| Compound | Space group | System | Method | Remark | Calculated band gap [eV] |
|---|---|---|---|---|---|
| trigonal Al2In2PSb3 | #156 | - | HSE06 hybrid DFT | - | 0.2 |
| orthorhombic Al4GaAs4Sb | #44 | - | DFT-LDA | - | 1.0 |
| Sr2InBi5 | Cmmm | +2.25% shear strain between [100] and [010] | HISS | doubtful: it relaxed to a cell whose proportions differ from the given one's by over 8% | 0.0 |
| MgHg3S4 | P-43m | - | HISS | - | 1.8 |